Simulation summary

CHGNet 0.3.0 (machine-learned potential) gives chalcopyrite cadmium silicon diarsenide (space group I-42d) a unit cell volume of 396.6 Å³ and a number of atoms in the cell of 16. HSE06 predicts that Be5Si2N6 (space group Pmma) has a unit cell volume of 197.1 Å³ and a number of atoms in the cell of 26. PET-OMAD-S (machine-learned potential) predicts that SrCaAu2Sb2 (space group Cm) has a unit cell volume of 316.8 Å³ and a number of atoms in the cell of 12. MACE-MPA-0 (machine-learned potential) predicts that Lu8AsPS4 (space group Amm2) has a unit cell volume (Z = 2) of 607.5 Å³ and a volume per atom of 21.70 Å³. r2SCAN predicts that AlNi7Ge2 (space group I4/mmm) has a unit cell volume of 245.2 Å³ and a number of atoms in the cell of 20. r2SCAN+U predicts that AmVSiO5 (space group P-1) has a unit cell volume of 190.4 Å³ and a number of atoms in the cell of 16. PET-OMat-S (machine-learned potential) predicts that AlZn3 (space group Imm2) has a unit cell volume of 125.8 Å³, a number of atoms in the cell of 8 and a volume per atom of 15.72 Å³. r2SCAN gives Li2VPO4F2 (space group C2) a unit cell volume (Z = 4) of 392.4 Å³. r2SCAN gives MoTaSr2O6 (space group P4/mbm) a unit cell volume of 259.2 Å³ and a number of atoms in the cell of 20. r2SCAN gives FeNiSr2O6 (space group I4/mmm) a unit cell volume (40 atoms) of 440.0 Å³. SevenNet-l3i5 (machine-learned potential) gives Sc2GeSe (space group Pmmm) a unit cell volume of 83.83 Å³, a number of formula units Z of 1 and a volume per atom of 20.96 Å³. r2SCAN predicts that MnFe6Ga6 (space group Immm) has a unit cell volume (26 atoms) of 356.5 Å³. r2SCAN+rVV10 gives Ga3InHg2Te8 (space group P-4) a unit cell volume of 459.6 Å³ and a number of formula units Z of 1. r2SCAN+U predicts that Sr3Cu2O4F2 (space group I4/mmm) has a unit cell volume (22 atoms) of 304.0 Å³ and a volume per atom of 13.82 Å³. LDA gives NiCoMo2Si2 (space group R-3m) a unit cell volume (hexagonal axes) of 252.0 Å³ and a number of atoms in the cell of 18. r2SCAN gives ZrCo6Ge3Si3 (space group P-6m2) a unit cell volume (13 atoms) of 160.9 Å³. PET-OMat-S (machine-learned potential) predicts that TaNiAl2 (space group P4/mmm) has a unit cell volume (4 atoms) of 57.35 Å³. PBE+D3 gives In3Ce (space group Pm-3m) a unit cell volume (4 atoms) of 100.3 Å³. r2SCAN+rVV10 gives Zn3Hg3TeS2Se3 (space group P31m) a unit cell volume of 303.3 Å³ and a number of atoms in the cell of 12. r2SCAN predicts that Al2Cr3MoC2 (space group P3m1) has a unit cell volume (8 atoms) of 92.04 Å³. r2SCAN gives Zr3RuAl3Sn2 (space group P-62m) a unit cell volume of 175.4 Å³ and a number of atoms in the cell of 9. rigid-ion Morse (force field) gives manganese(II) metasilicate (space group R-3) a unit cell volume (hexagonal axes, 30 atoms) of 295.4 Å³. r2SCAN gives AlCu (space group Pm-3m) a unit cell volume of 25.83 Å³ and a number of atoms in the cell of 2. PBEsol gives cochromite (cobalt(II) chromite) a unit cell volume (56 atoms) of 554.4 Å³. r2SCAN predicts that In3Ag3Mg (space group R-3) has a unit cell volume (hexagonal axes) of 932.0 Å³ and a number of formula units Z of 6. SCAN gives InAgSb2 (space group P-6m2) a unit cell volume (8 atoms) of 207.7 Å³. r2SCANh predicts that RhAs2 (space group P21/c) has a unit cell volume of 207.0 Å³, a number of atoms in the cell of 12 and a volume per atom of 17.25 Å³. r2SCAN gives CuAgK2F6 (space group Fm-3m) a unit cell volume of 584.4 Å³, a number of atoms in the cell of 40 and a volume per atom of 14.61 Å³. r2SCANh predicts that thallium monochloride (space group Fm-3m) has a unit cell volume of 267.8 Å³ and a number of atoms in the cell of 8. vdW-DF2 predicts that TiSi (space group Cmmm) has a unit cell volume of 62.61 Å³, a number of atoms in the cell of 4 and a volume per atom of 15.65 Å³. AM05 predicts that LiMg2AlO4 (space group I-42m) has a unit cell volume of 179.0 Å³ and a number of formula units Z of 2. PBE+U predicts that Ti2CoCdO6 (space group Pmc21) has a unit cell volume (Z = 2) of 216.8 Å³.